Calculated properties

1. Sc2CoNiAl (space group Imm2): DFT (r2SCAN) superconducting gap 0.064 meV, London penetration depth 54 nm, coherence length 950 nm, Sommerfeld coefficient with phonon enhancement 11 mJ/(K² mol of formula units), states of both spins at Fermi level 0.67 per eV per atom, plasma energy 4.3 eV
2. Li3Hg (space group Fm-3m): PBEsol + SOC superconducting gap 0.32 meV, gap spread 33 %, London penetration depth 41 nm, coherence length 300 nm, Sommerfeld coefficient with phonon enhancement 6.9 mJ/(K² mol of formula units), states of both spins at Fermi level 0.42 per eV per atom